| Formula | Space group | Theory | Remark | Result |
|---|---|---|---|---|
| BeCu2SiTe4 | I-42m | r²SCAN with spin–orbit coupling | The undoped crystal's own electrons and holes change the coefficient by 10 μV/K or more up to 10¹⁸ per cm³ at 300 K, up to 10¹⁹ at 600 K and up to 10²⁰ at 900 K, and the second set's often at heavier doping and lower temperature too. Those values, of which some even have their sign reversed, hang on the gap, and on giving electrons and holes the same relaxation time. r2SCAN usually makes a gap too narrow. HSE06 gives these bands a gap of 0.64 eV | intrinsic S at 300 K -49 μV/K; intrinsic S at 600 K -43 μV/K; intrinsic S at 900 K -22 μV/K |
| AuSb2S2 | P2_1/m | HSE06 with spin–orbit coupling | - | intrinsic Seebeck coefficient along the direction of highest electrical conductivity at 300 K -2 μV/K; intrinsic Seebeck coefficient along the direction of highest electrical conductivity at 600 K -3 μV/K; intrinsic Seebeck coefficient along the direction of highest electrical conductivity at 900 K -3 μV/K; intrinsic S at T = 300 K along the principal axis with the second-largest σ 20 μV/K; intrinsic S at T = 600 K along the principal axis with the second-largest σ 35 μV/K; intrinsic S at T = 900 K along the principal axis with the second-largest σ 46 μV/K |
| Y2C3 | I-43d | r²SCAN with spin–orbit coupling | The undoped crystal's own electrons and holes change the coefficient by 10 μV/K or more up to 10²¹ per cm³ at 300 K, up to 10²¹ at 600 K and up to 10²¹ at 900 K, and the second set's often at heavier doping and lower temperature too. Those values, of which some even have their sign reversed, hang on the overlap, and on giving electrons and holes the same relaxation time. r2SCAN can close a real gap. HSE06 gives these bands no gap | intrinsic S at 300 K -16 μV/K; intrinsic S at 600 K -15 μV/K; intrinsic S at 900 K -20 μV/K |
| Ag3BiCd2O6 | C2/m | r²SCAN with spin–orbit coupling | The undoped crystal's own electrons and holes change the coefficient by 10 μV/K or more up to 10²¹ per cm³ at 300 K, up to 10²¹ at 600 K and up to 10²¹ at 900 K, and the second set's often at heavier doping and lower temperature too. Those values, of which some even have their sign reversed, hang on the overlap, and on giving electrons and holes the same relaxation time. r2SCAN can close a real gap. HSE06 gives these bands a gap of 0.76 eV | intrinsic Seebeck coefficient along the direction of highest electrical conductivity at 300 K 0 μV/K; intrinsic Seebeck coefficient along the direction of highest electrical conductivity at 600 K -22 μV/K; intrinsic Seebeck coefficient along the direction of highest electrical conductivity at 900 K -35 μV/K; intrinsic S at T = 300 K along the principal axis with the second-largest σ 19 μV/K; intrinsic S at T = 600 K along the principal axis with the second-largest σ 6 μV/K; intrinsic S at T = 900 K along the principal axis with the second-largest σ -2 μV/K |
| AuInSe2 | I-42m | r²SCAN with spin–orbit coupling | - | intrinsic S at 900 K -474 μV/K |
| Sn2Be2AsP3 | C2 | r²SCAN with spin–orbit coupling | The undoped crystal's own electrons and holes change the coefficient by 10 μV/K or more up to 10¹⁸ per cm³ at 900 K, and the second set's often at heavier doping and lower temperature too. Those values hang on the gap, and on giving electrons and holes the same relaxation time. r2SCAN usually makes a gap too narrow. HSE06 gives these bands a gap of 1.44 eV | intrinsic S at 600 K -1 μV/K; intrinsic S at 900 K 15 μV/K |
| TiHf2S6 | C2/m | HSE06 with spin–orbit coupling | - | intrinsic Seebeck coefficient along the direction of highest electrical conductivity at 600 K -649 μV/K; intrinsic Seebeck coefficient along the direction of highest electrical conductivity at 900 K -350 μV/K; intrinsic S at T = 600 K along the principal axis with the second-largest σ 1022 μV/K; intrinsic S at T = 900 K along the principal axis with the second-largest σ 734 μV/K; zero-doping Seebeck coefficient at 600 K in the third most conductive principal direction 326 μV/K; zero-doping Seebeck coefficient at 900 K in the third most conductive principal direction 263 μV/K |
| AgBiSeS | P63mc | HSE06 with spin–orbit coupling | - | intrinsic a-axis thermopower at 600 K -539 μV/K; intrinsic a-axis thermopower at 900 K -340 μV/K; Sc (undoped, 600 K) 303 μV/K; Sc (undoped, 900 K) 289 μV/K |